BiF2N2V in #65; DFT-PBEsol (remark: another spin order may be lower); total magnetization per formula unit 1.05 Bohr magnetons
rock-salt BaTe in Fm-3m; r²SCAN+rVV10; magnetic moment 0.00 μB/formula unit
yttrium tantalum oxide (Y2TaO5) in #62; DFT-r2SCAN; total magnetization per formula unit 0.15 Bohr magnetons
intermetallic MoFe2Pt3 in #123; OFR2 (remark: other calculations of this phase find no net moment); net magnetic moment 6.74 μB/formula unit
cesium thallium rhenium oxide (CsTlRe2O8) in #148; r²SCAN+rVV10; net moment per formula unit 0.00 μB
calcium ruthenium platinum oxide (Ca2RuPtO6) in #12; DFT-PBEsol (remark: other calculations of this phase find no net moment); net magnetic moment 1.59 μB/formula unit
barium copper niobium oxide (Ba2CuNbO6) in #225; DFT-HSE06; total moment μ_tot 0.00 μB per formula unit
CdFe15Ge7NiO32 in #8; r²SCAN+U (remark: the magnetic order is undecided); magnetic moment 0.00 μB per formula unit
Nd3Th4N7 in R3; DFT-PBEsol (remark: 4f moments left out); net moment per formula unit 0.00 μB
silver bismuth oxide (Ag4Bi2O5) in #52; DFT-HSE06; net moment 0.00 μB/formula unit
K3Pt2H8 in P4/mmm; r²SCAN+rVV10; magnetic moment 0.00 μB/formula unit
cesium thorium fluoride (Cs2ThF6) in #139; DFT-HSE06; magnetic moment 0.00 μB per formula unit